| formula | symmetry | theory | remark | result |
|---|---|---|---|---|
| YBiO3 | R3c | rev-vdW-DF2 | - | magnetic moment 0.00 μB/formula unit |
| monoclinic Zn2OF2 | C2/c | rev-vdW-DF2 | - | total spin moment 0.00 μB per formula unit |
| LiBiO3 | Pccn | r2SCANh | - | magnetic moment 0.00 μB per formula unit |
| tetragonal CsTl4F5 | I-4 | r2SCAN | - | total spin moment 0.00 μB per formula unit |
| monoclinic Ti3VO8 | C2/m | PBEsol | another spin order may be lower | total magnetic moment 1.00 μB per formula unit |
| OsHgZn2 | I4/mmm | PBEsol | - | net moment 0.00 μB/formula unit |
| monoclinic Li2NiO2F | C2/m | r2SCAN+U | - | net moment per formula unit 0.00 μB |
| monoclinic molybdenum pentafluoride (MoF5) | C2/m | r2SCAN | - | total spin moment 0.00 μB per formula unit |
| CaLaAlSiO6 | F-43m | r2SCAN | - | net moment 0.00 μB/formula unit |
| orthorhombic CsAsCl4 | Pbcm | r2SCAN | - | net magnetic moment 0.00 μB/formula unit |
| monoclinic Sr2Ag2ZrS5 | C2/m | r2SCAN | - | total spin moment 0.00 μB per formula unit |
| rhombohedral Sn3GeO6 | R3 | r2SCAN | - | total magnetic moment 0.00 μB per formula unit |